DFT results

- KGaGeO4 (space group No. 5): r²SCAN cell volume V 683.4 Å³, number of formula units Z 6
- NiO(OH) (space group Pmn21): r2SCAN+rVV10 conventional cell volume (Z = 2) 57.44 Å³
- Hg2SiSe2S2 (space group No. 1): GGA-PBEsol cell volume (7 atoms) 168.2 Å³
- AlBSb2 (space group No. 156): r²SCAN unit cell volume 284.3 Å³, number of formula units Z 3
- Ca7Sb3O2 (space group No. 139): r²SCAN unit cell volume 579.1 Å³, number of formula units Z 2
- Ag5S3 (space group C2): r2SCAN+rVV10 unit cell volume (Z = 18) 2856 Å³
- KH2OCl (space group No. 51): MACE-MPA-0+D3(BJ) (machine-learned potential) unit cell volume 183.0 Å³, number of formula units Z 2
- Sr2RuGa3 (space group P63/mmc): PET-OMAD-S (machine-learned potential) volume of the conventional unit cell (12 atoms) 251.2 Å³